Calculated properties

At the r2SCAN level, Mo6VW (space group Cmmm) shows an E above hull of 2 meV atom⁻¹, an atomization energy per atom of 5.86 eV per atom, a density of states at the Fermi level of 0.47 per eV per atom, a γ_bare of 8.96 mJ/(mol K²), a calculated density of 10.94 g/cm3 and a ΔHf (incl. SOC) of -0.057 eV per atom.

According to r2SCAN, La3Pt4Zn7 (space group C2/m) has an E above hull of 23 meV atom⁻¹, an atomization energy per atom of 3.98 eV per atom, a density of states at the Fermi level of 0.51 per eV per atom, a γ_bare of 16.8 mJ/(mol K²), a calculated density of 10.25 g/cm3 and a ΔHf (incl. SOC) of -0.761 eV per atom.

At the r2SCAN level, Au4In2SnSb (space group Fmmm) shows an E above hull of 50 meV atom⁻¹, an atomization energy per atom of 3.18 eV per atom, a density of states at the Fermi level of 0.37 per eV per atom, a γ_bare of 7.04 mJ/(mol K²), a calculated density of 11.37 g/cm3 and a ΔHf (incl. SOC) of -0.136 eV per atom.

According to r²SCAN+rVV10, Pd2Te6Ti (space group C2/m) has an E above hull of 82 meV atom⁻¹, an atomization energy per atom of 3.63 eV per atom, a density of states at the Fermi level of 0.58 per eV per atom, a γ_bare of 12.24 mJ/(mol K²), a calculated density of 6.96 g/cm3 and a ΔHf (incl. SOC) of -0.430 eV per atom.

According to r2SCAN, Al4Pd3SiSr2 (space group P-4m2) has an E above hull of 93 meV atom⁻¹, an atomization energy per atom of 4.15 eV per atom, a density of states at the Fermi level of 0.51 per eV per atom, a γ_bare of 12.0 mJ/(mol K²) and a calculated density of 5.24 g/cm3.

According to r2SCAN, Y3AgZn8 (space group R3m) has an E above hull of 74 meV atom⁻¹, an atomization energy per atom of 2.57 eV per atom, a density of states at the Fermi level of 0.44 per eV per atom, a γ_bare of 12.4 mJ/(mol K²) and a calculated density of 6.91 g/cm3.

According to r²SCAN+rVV10, CLa2 (space group R-3m) has an E above hull of 0.0 meV atom⁻¹, an atomization energy per atom of 5.61 eV per atom, a density of states at the Fermi level of 0.60 per eV per atom, a γ_bare of 4.23 mJ/(mol K²) and a calculated density of 5.80 g/cm3.

At the r2SCAN level, AuIn2La5 (space group Pbam) shows an E above hull of 34 meV atom⁻¹, an atomization energy per atom of 4.05 eV per atom, a density of states at the Fermi level of 1.09 per eV per atom, a γ_bare of 20.64 mJ/(mol K²), a calculated density of 7.25 g/cm3 and a ΔHf (incl. SOC) of -0.574 eV per atom.

According to r2SCAN, CuIn5La (space group P4/mmm) has an E above hull of 25 meV atom⁻¹, an atomization energy per atom of 3.18 eV per atom, a density of states at the Fermi level of 0.43 per eV per atom, a γ_bare of 7.07 mJ/(mol K²) and a calculated density of 7.52 g/cm3.

According to r2SCAN, BiNb2O6 (space group C2/m) has an E above hull of 115 meV atom⁻¹, an atomization energy per atom of 5.98 eV per atom, a density of states at the Fermi level of 0.13 per eV per atom, a γ_bare of 2.79 mJ/(mol K²), a calculated density of 6.37 g/cm3 and a ΔHf (incl. SOC) of -2.364 eV per atom.

At the r2SCAN level, CaZn4Ge2 (space group P2/m) shows an E above hull of 58 meV atom⁻¹, an atomization energy per atom of 2.49 eV per atom, a density of states at the Fermi level of 0.20 per eV per atom, a γ_bare of 3.29 mJ/(mol K²) and a calculated density of 5.99 g/cm3.

According to r2SCAN, In2PdYb (space group Cmcm) has an E above hull of 0.0 meV atom⁻¹, an atomization energy per atom of 3.46 eV per atom, a density of states at the Fermi level of 0.73 per eV per atom, a γ_bare of 6.88 mJ/(mol K²), a calculated density of 9.48 g/cm3 and a ΔHf (incl. SOC) of -0.731 eV per atom.

At the r2SCAN level, Sr2IrPt3Ga4 (space group P-4m2) shows an E above hull of 0.0 meV atom⁻¹, an atomization energy per atom of 4.79 eV per atom, a density of states at the Fermi level of 0.37 per eV per atom, a γ_bare of 8.6 mJ/(mol K²), a calculated density of 10.52 g/cm3 and a ΔHf (incl. SOC) of -0.860 eV per atom.

At the r2SCAN level, Al3Ir2La (space group C2/m) shows an E above hull of 46 meV atom⁻¹, an atomization energy per atom of 5.72 eV per atom, a density of states at the Fermi level of 0.47 per eV per atom, a γ_bare of 6.60 mJ/(mol K²), a calculated density of 9.06 g/cm3 and a ΔHf (incl. SOC) of -0.881 eV per atom.

According to r2SCAN, Ba3CrN3 (space group P6_3/m) has an E above hull of 0.0 meV atom⁻¹, an atomization energy per atom of 4.36 eV per atom, a density of states at the Fermi level of 0.12 per eV per atom, a γ_bare of 1.89 mJ/(mol K²) and a calculated density of 5.12 g/cm3.

According to r2SCAN, BaRh2Sn2 (space group P21/c) has an E above hull of 6 meV atom⁻¹, an atomization energy per atom of 4.54 eV per atom, a density of states at the Fermi level of 0.44 per eV per atom, a γ_bare of 5.20 mJ/(mol K²), a calculated density of 7.55 g/cm3 and a ΔHf (incl. SOC) of -0.655 eV per atom.